Simulation summary

Formula; Symmetry; Functional; Remark; net magnetic moment [μB per formula unit]
monoclinic FeO (iron oxide); C2/m, no. 12; r2SCAN; the magnetic order is undecided; 0.00